| compound | symmetry | experiment | method | remark | result |
|---|---|---|---|---|---|
| monoclinic nickel vanadium oxide (NiVO4) | Cm | - | r2SCAN+U | - | saturation magnetisation μ_0M_s 0.20 T |
| orthorhombic V6Mo5Fe intermetallic | Immm | - | DFT-r2SCAN | - | saturation magnetisation μ_0M_s 0.034 T; spin polarisation at the Fermi level 12 % |
| rhombohedral GdNa3I3Br3 | R3 | - | r2SCAN+rVV10 | - | saturation magnetisation μ_0M_s 0.24 T |
| monoclinic Ni2Rh2IrPt2 intermetallic | C2/m | - | DFT-r2SCAN | - | saturation magnetisation μ_0M_s 0.51 T; spin polarisation at the Fermi level -6 % |
| triclinic copper platinum scandium oxide (CuPt2ScO6) | P-1 | - | DFT-r2SCAN | the magnetic order is undecided | saturation magnetisation μ_0M_s 0.05 T |
| hexagonal GdCuIn intermetallic | P-62m | - | DFT-r2SCAN | - | saturation magnetisation μ_0M_s 1.40 T; spin polarisation at the Fermi level -21 % |
| monoclinic NiPt intermetallic | C2/m | NiPt (disordered, Fm-3m): saturation moment per atom 0.25 μB (disordered, vibrating sample magnetometer) | DFT-r2SCAN | - | saturation magnetisation μ_0M_s 0.55 T; spin polarisation at the Fermi level -69 % |
| Ni2MnIrO8 | Cmmm | - | r2SCAN+U | - | saturation magnetisation μ_0M_s 0.14 T; spin polarisation at the Fermi level -34 % |
| tetragonal Ta3Ru2 intermetallic | P4/mmm | - | DFT-r2SCAN | - | saturation magnetisation μ_0M_s 0.093 T; spin polarisation at the Fermi level 44 % |
| tetragonal yttrium indium germanide (Y5InGe2) | I4/mcm | - | DFT-r2SCAN | - | saturation magnetisation μ_0M_s 0.029 T; spin polarisation at the Fermi level -20 % |
| CoPdO4 | Imm2 | - | r2SCAN+U | - | saturation magnetisation μ_0M_s 0.59 T; spin polarisation at the Fermi level -88 % |
| tetragonal Pt2CoGa intermetallic | I4/mmm | - | DFT-r2SCAN | - | saturation magnetisation μ_0M_s 0.46 T; spin polarisation at the Fermi level -6 % |